Simulation summary

## Ba6BiAs2Cl3 [C2/m]
r2SCAN+rVV10 results
volume of the unit cell (Z = 2): 894.7 Å³
volume per atom: 37.28 Å³

## U3Fe2Si7 [Cmmm]
r²SCAN results
volume of the unit cell (Z = 2): 394.6 Å³

## BaLaCuO4 [I4mm]
r²SCAN results
volume of the unit cell (14 atoms): 196.4 Å³

## MgLa6Sn [P4/mmm]
MS0 results
volume of the unit cell (8 atoms): 256.6 Å³

## Na7Ga9S16 [P1]
r2SCAN+rVV10 results
volume of the unit cell: 683.5 Å³
number of atoms in the cell: 32

## AuCu3-type LuPd3
revPBE results
volume of the unit cell (Z = 1): 70.01 Å³
volume per atom: 17.50 Å³

## W4IrPt3 [Fmm2]
PET-OMat-S (machine-learned potential) results
volume of the unit cell: 494.3 Å³
number of formula units Z: 4
volume per atom: 15.45 Å³

## LiZnCl3 [R-3]
HSE06 results
volume of the unit cell (hexagonal axes): 592.8 Å³
number of formula units Z: 6

## ScTiN2 [P4mm]
PBE results
volume of the unit cell: 125.4 Å³
number of atoms in the cell: 12
volume per atom: 10.45 Å³

## RbZn4P2As [P4/mmm]
r²SCAN results
volume of the unit cell (Z = 1): 170.5 Å³

## Ba7Cu3 [P6_3mc]
r²SCAN results
volume of the unit cell: 886.8 Å³
number of atoms in the cell: 20

## platinum monosilicide [P4/nmm]
TM results
volume of the unit cell: 56.69 Å³
number of atoms in the cell: 4